First-principles data

Compound & Symmetry & Method & Plasma frequency [eV] & Rms Fermi velocity [×10⁵ m/s] & Resistivity times mean free path [×10⁻¹⁶ Ω m²] & Lowest plasma frequency [eV] & Highest plasma frequency [eV] & Resistivity times mean free path along best axis [×10⁻¹⁶ Ω m²] \\
\hline
Ba$_2$Zn$_4$GeSi$_3$ & P-4m2 & r²SCAN & 4.69 & 8.94 & 22.1 & 1.87 & 5.59 & 16.3 \\
Sc$_2$MgIr$_3$ intermetallic & Cmmm & r²SCAN & 6.38 & 9.19 & 11.5 & 6.27 & 6.49 & 10.9 \\